First-principles data

strontium calcium indium arsenide Sr₂CaIn₂As₄ (C2/m) by HSE06 + SOC => intrinsic thermopower along the most conductive direction at 600 K -679 μV/K, intrinsic thermopower along the most conductive direction at 900 K -501 μV/K, thermopower S at 600 K (undoped, direction of second-highest electrical conductivity) 203 μV/K, thermopower S at 900 K (undoped, direction of second-highest electrical conductivity) 218 μV/K, intrinsic S at T = 600 K along the principal axis with the smallest σ 308 μV/K, intrinsic S at T = 900 K along the principal axis with the smallest σ 186 μV/K
strontium calcium phosphide Sr₂CaP₄ (Fdd2) by r2SCAN and r2SCAN+rVV10 => refractive index n_a (E ∥ a) 3.082, index of refraction for b-polarized light 2.879, n (E ∥ c) 2.797
InF₃ (011̄2) (R3̄c) covered by CuSe₂ (010) (Pnnm) by r2SCAN+rVV10 => minimum atom–atom distance between film and substrate 1.97 angstrom, interface dipole (ID) -0.222 eV
manganese protactinium neptunium oxide MnPaNpO₆ (C2/c) by r2SCAN+U => VB effective density of states at 300 K 6.6e+20 cm⁻³, ΔE to next VB (same spin) 0.00 eV, E_VBM − E_VBM(opposite spin) 1.70 eV
Mn₄La₂GeSiC₂ (Amm2), j: 0.73, double counting: fixed, bands: r2scan, kelvin: 600 by r2SCAN+DMFT at 600 K with J = 0.73 eV and a fixed double counting => magnetic-ion PDOS normalized to the total DOS at the poorer DMFT gap edge (0 when the gap is absent or determined by a wide band) 0.00 %
pyrite-type MgTe2 (Pa-3), (110) surface, ending in MgTe2 (out of Mg2Te2) over Te, from the bulk band edges by r2SCAN+rVV10 => conduction band minimum below the vacuum level 3.98 eV
P-3m1 Ta2C(01-11) on Fm-3m GeTe(100) by r2SCAN+rVV10 => minimum atom–atom distance between film and substrate 2.61 angstrom, interface dipole (ID) 0.23 eV
Hf₂NbCo intermetallic (P4/mmm) by r²SCAN => color coordinate L* 80, CIELAB a* 1, b* coordinate in CIELAB colour space 6, chroma C* 6